First-principles data

Formula  Symmetry  System  Functional  Néel point from a spin-model fit to magnetic orders [K]
MnTe<sub>4</sub>Y  P4/nmm  transition: Néel  r2SCAN+rVV10 fit to orders, Monte Carlo  375